Simulation summary

r2SCAN meta-GGA gives the 193Ir Mössbauer spectrum of Y2Ni2Ir in C2/c an isomeric shift of iridium referred to Ir metal of 1.51 mm/s. r2SCAN meta-GGA predicts that CsMgBeF5 in P1 has a volume per atom of 18.2 A^3/atom. r2SCAN meta-GGA gives Y$_2$Ni$_3$B$_6$ in Cmmm a bulk resistivity times mean free path along the axis where the product is largest of 24.8 ×10⁻¹⁶ Ω m² and a current spin polarisation P of 9 %. HSE06 hybrid DFT gives LaYO$_2$(O$_2$) in P2$_1$/m a calculated electronic band gap of 4.57 eV. r2SCAN meta-GGA predicts that PbBi$_2$HfO$_6$ in R3 has a lowest zone-center optical phonon frequency (negative if imaginary) of 68.31 cm-1, an average ε$_∞$ of 5.896, a mean long-wavelength refractive index of 2.428 and a Δn (n$_e$ − n$_o$) of -0.088. r2SCAN meta-GGA predicts that Ta3W2Mo in Cmmm has a bulk modulus K of 251 GPa. r²SCAN+rVV10 gives ordered LaSe$_{0.2}$S$_{0.8}$ in Immm a mean Bader effective charge Q$_B$ of La of 1.57 e, a mean Bader effective charge Q$_B$ of Se of -1.51 e and a mean Bader effective charge Q$_B$ of S of -1.58 e. r²SCAN+rVV10 predicts that NbWTe4 in Cm has an unscreened Drude ħω_p of 2.46 eV, a lowest principal unscreened plasma frequency of 1.42 eV, a lowest-energy plasmon of 19.04 eV, a solar-weighted absorptance of an optically thick sample of 59 %, a luminous transmittance T$_{lum}$ for a 10 nm thin film of 39 % and a width of the hyperbolic region of 0.00 eV. r2SCAN meta-GGA gives MgZnGeO$_4$ in P4$_1$22 (remark: signs depend on the cell's orientation) an electronic EO coefficient r$_{41}$^el of 0.00 pm/V. SCAN+rVV10 gives Ba2BiBr in R-3m a volume per atom of 42.2 A^3/atom. r2SCAN meta-GGA predicts that Fe$_2$VGa in Fm$\bar{3}$m has a bulk modulus K of 159 GPa. r²SCAN+rVV10 predicts that SrYInCl$_6$ in P$\bar{3}$1c has an energy above the hull (EAH) of 60 meV/atom, a cohesive energy per atom of 4.22 eV per atom and a theoretical density of 2.89 g/cm³. r2SCAN meta-GGA predicts that Ba3Rh4In2 in C2/m has an In-site V$_{zz}$ of 21.1 ×10²¹ V/m², a η$_Q$(In) of 0.26, a size of the In NMR quadrupolar coupling C$_Q$ of 393 MHz and an In NQR frequency ν$_{NQR}$ (highest line) of 65.1 MHz. r²SCAN+rVV10 predicts that emplectite BiCuS$_2$ (calculated at 300 K) has a lattice contribution to the thermal conductivity along a within one grain of size 100 nm of 1.5 W/(m K), a phonon thermal conductivity in the b direction inside one 100 nm grain of 2.6 W/(m K) and an intragrain lattice thermal conductivity along c for a grain size of 100 nm of 0.98 W/(m K). DFT (PBEsol) predicts that AgNiS2 in P63/mmc (+2.25% biaxial strain in the (0001) plane, other dimensions held) has a calculated electronic band gap of 0.00 eV. HSE06 hybrid DFT gives the V$_\text{Se}^{0}$ defect in a sheet of Mg$_2$SeI$_2$ (35-site supercell) a calculated widest band gap in the vicinity of the Fermi level of 1.832 eV and a calculated electronic gap between occupied and empty levels of 1.832 eV. r2SCAN meta-GGA predicts that La$_2$Ag$_2$Sn$_3$ in Cmcm has a C$_{abs}$/V of a small sphere in water (400–700 nm) of 13 μm²/μm³ and a C$_{abs}$/V of a small sphere in water (700–1350 nm) of 4.9 μm²/μm³. r²SCAN+rVV10 predicts that Tl$_3$Ca$_2$PaSe$_6$ in C2/m has a calculated lowest direct bandgap of 1.42 eV and a calculated SOC-corrected band gap of 1.22 eV. r2SCAN meta-GGA predicts that Mn2FeInN in P4/mmm has a volume per atom of 13.0 A^3/atom. r2SCAN meta-GGA gives Pd$_8$Pt$_2$Ge in C2/m a C$_{abs}$/V of a small sphere in water (400–700 nm) of 15 μm²/μm³ and a C$_{abs}$/V of a small sphere in water (700–1350 nm) of 2.8 μm²/μm³. r2SCAN meta-GGA gives ordered Ga$_{0.25}$Al$_{0.75}$As in Pmm2 a static ε$_r$ of 10.9. HSE06 hybrid DFT gives ordered Cu$_2$Sn$_{0.5}$Si$_{0.5}$S$_3$ in Cm ((001) in-plane biaxial strain of -1.2%) a volume per atom of 18.8 A^3/atom. r2SCAN meta-GGA predicts that Pd9PtCu2 in P4/mmm has a bulk resistivity times mean free path along the axis where the product is largest of 9.08 ×10⁻¹⁶ Ω m² and a current spin polarisation P of 21 %. r²SCAN+rVV10 gives BaPt2Bi2 in I4/mmm an unscreened Drude ħω_p of 4.80 eV, a lowest principal unscreened plasma frequency of 3.16 eV, a lowest-energy plasmon of 10.85 eV, a LSPR quality factor −ε′/ε″ (λ = 633 nm) of 0.49, a solar-weighted absorptance of an optically thick sample of 39 % and a luminous transmittance T$_{lum}$ for a 10 nm thin film of 41 %.